{"formula": "SnVS3Se", "sg": "P3m1", "xc": "rVV10", "lowest zone-center optical phonon frequency (negative if imaginary) [cm-1]": -154.9}
{"formula": "rhombohedral Ba2N", "sg": "R-3m, no. 166", "xc": "r2SCAN, with independent particles", "imaginary refractive index k of the film at 193 nm": 1.22, "film RI at 193 nm": 1.38}
{"formula": "orthorhombic PtBeSi", "sg": "Pnma, no. 62", "xc": "r²SCAN", "Pt–Be nearest-neighbor distance [Å]": 2.28, "Be–Si nearest-neighbor distance [Å]": 2.41}
{"formula": "tetragonal Ca2CrF6", "sg": "P4_2/mnm, no. 136", "xc": "r2SCAN+U", "Cr–F nearest-neighbor distance [Å]": 2.01, "Ca–F nearest-neighbor distance [Å]": 2.20}